Researchers measured GeTe (rock salt, Fm-3m, 8 atoms per cell) and found that its unit-cell volume is 215.6 Å³.
Researchers measured PdCu3 (L1_2, Pm-3m, 4 atoms per cell) and found that its unit-cell volume is 51.56 Å³.